| Crystal | Symmetry | Method | Volume of the unit cell [Å³] | Number of atoms in the cell |
|---|---|---|---|---|
| tetragonal Pb$_{2}$MgSe$_{2}$Te | I4/mmm, No. 139 | r2SCAN | 340.7 | 12 |